DFT results

Compound, Symmetry, Theory, Result
Co6RhPt, P-6m2, r²SCAN, unit cell volume (Z = 1) 94.56 Å³; volume per atom 11.82 Å³
LaCrTe3, Pnma, r²SCAN+rVV10, cell volume V (Z = 4) 558.6 Å³
Mn2FeCo, Cm, MEAM (force field), unit cell volume 93.93 Å³; number of atoms in the cell 8; volume per atom 11.74 Å³
CdHg3As8, C222, GGA-PBEsol, unit cell volume 603.2 Å³; number of formula units Z 2
ScNi4Si, Cmmm, r²SCAN, cell volume (12 atoms) 149.9 Å³
Cd4SnS5, R-3m, GGA-PBEsol, cell volume (hexagonal axes) 614.0 Å³; number of atoms in the cell 30
ZnVN2, R-3m, BLYP, unit-cell volume (hexagonal axes) 118.4 Å³; number of formula units Z 3; volume per atom 9.868 Å³
CuTaN2, P21/m, r²SCAN, cell volume (Z = 2) 98.72 Å³